BaAg (Pnma) | r²SCAN | ε′(633 nm) -6.1 | dielectric loss factor ε″ at 633 nm wavelength 10